Q: What does r²SCAN give for 87R-SiC ((11-20) in-plane biaxial strain of +1.2%)?
A: The calculated band gap is 2.22 eV.
In the lab, unstrained SiC (6H) shows a band gap of 3.0 eV (approximate value).

Task: estimate the r2SCAN+rVV10 result for tetragonal ZnSnP2 (100)/tetragonal ZnSiAs2 (100), lattice match 3 (remark: not checked against measurements).
Answer: valence offset (film less substrate) -0.16 eV and conduction offset (film less substrate) -0.20 eV

Task: estimate the r2SCAN+rVV10 result for amorphous (TiO2)0.667(HfO2)0.258(Lu2O3)0.075 (remark: a learned potential made the glass; this method failed its lab check; its conductivities tend to be low).
Answer: Allen-Feldman thermal conductivity at 300 K 0.962 W/(m K) and thermal diffusivity at 300 K 0.363 mm²/s

Task: estimate the r²SCAN result for MgZnS2 (Pmc2_1) (remark: signs depend on the cell's orientation).
Answer: Pockels coefficient (r33) -0.41 pm/V, Pockels coefficient (r42) 0.32 pm/V, Pockels coefficient (r13) 0.30 pm/V, Pockels coefficient (r23) 0.25 pm/V and Pockels coefficient (r51) 0.24 pm/V

Q: What does RPA+ on r2SCAN's orbitals give for Mg_i migration in Ge (charge state +2)?
A: The migration barrier (in all three dimensions) is 0.76 eV.

Task: estimate the r2SCAN+rVV10 result for NiPt2Te2 (Ibam).
Answer: volume 18.3 Å³ per atom

Task: estimate the r²SCAN result for La2C2Se (C2/c).
Answer: mean Bader charge (La) 1.74 e, mean Bader charge (C) -1.04 e and mean Bader charge (Se) -1.40 e

Task: estimate the r²SCAN result for ScPtZn2 (Fm-3m).
Answer: density 10.10 g/cm³, mean distance to the nearest neighbour 2.706 Å, lattice constant a 6.248 Å and mean distance from the Pt site to its 12 nearest neighbours 2.845 Å

Task: estimate the PET-OMat-S (machine-learned potential) result for CoPS (Pmn2_1).
Answer: lowest optical phonon at the zone centre (negative if imaginary) 190.9 cm⁻¹

Task: estimate the r²SCAN result for CaTm2S4 (Pnma).
Answer: elastic constant (C44) 23.7 GPa, elastic constant (C55) 37.9 GPa and elastic constant (C66) 46.9 GPa

Task: estimate the r2SCAN+rVV10 result for the (11-20) face of TiNb2 (P-3m1).
Answer: surface energy 2.37 J/m²

Q: What does r2SCAN+rVV10 give for TiOF2 (Imma)?
A: The density is 3.99 g/cm³ and the cohesive energy is 5.86 eV/atom.
When TiOF2 (cubic, Pm-3m) is measured, the density is 3.09 g/cm³ (X-ray diffraction).

Q: What does r²SCAN give for Zr2Al4C5 (R-3m) (temp. 600 K)?
A: The frequency below which heat is carried (50%) is 163 cm-1 and the frequency below which heat is carried (90%) is 383 cm-1.

Task: estimate the r²SCAN result for K2NbO2F3 (Pnma).
Answer: energy above hull 0.0 meV/atom, cohesive energy 5.16 eV/atom and density 3.36 g/cm³

Q: What does r2SCAN+U give for TlCrP2O7 (P2_1/c)?
A: The elastic constant (C44) is 33.4 GPa, the elastic constant (C55) is 40.4 GPa, the elastic constant (C66) is 75.7 GPa, the elastic constant (C15) is 0.7 GPa, the elastic constant (C25) is 6.4 GPa and the elastic constant (C35) is 0.8 GPa.

Q: What does r2SCAN+rVV10 give for Na2ZrCl6 (R-3)?
A: The electron effective mass is 6.70 electron masses.